DFT results

With r2SCAN, we obtain for KNdAg6Sc3NbO12 (P312) (remark: 4f moments left out) a magnetic moment of 0.00 μB/formula unit.